compound  symmetry  functional  unit-cell volume [Å³]  number of atoms in the cell  volume per atom [Å³]
MoReS2Te2  No. 187  rev-vdW-DF2  129.7  6  21.61